Calculations on orthorhombic yttrium gold nitride (Y2AuN) (space group Cmcm, no. 63) with DFT-r2SCAN yield a bulk modulus of 111 GPa.
Calculations on Pr3Sb5O12 (space group I-43m) with DFT-r2SCAN yield a bulk modulus of 61.8 GPa.
Calculations on orthorhombic barium tin oxide (Ba7Sn3O2) (space group Cmmm, no. 65) with DFT-r2SCAN yield a bulk modulus of 34.4 GPa.
Calculations on hexagonal palladium niobium sulfide (PdNb3S6) (space group P6_322, no. 182) with DFT-r2SCAN yield a bulk modulus of 78.5 GPa.
Calculations on Y2AuGa3 (space group Cm) with DFT-r2SCAN yield a bulk modulus of 86.8 GPa.
Calculations on monoclinic Bi6TiO8(PO4)2 (space group C2, no. 5) with DFT-r2SCAN yield a bulk modulus of 58.4 GPa.
With DFT-r2SCAN, we obtain for orthorhombic Ti-Nb-Au compound Ti6Nb5Au (space group Immm, no. 71) a bulk modulus of 115 GPa.
Calculations on orthorhombic SrTaO2N (space group Pmn2_1, no. 31) with DFT-r2SCAN yield a bulk modulus of 157 GPa.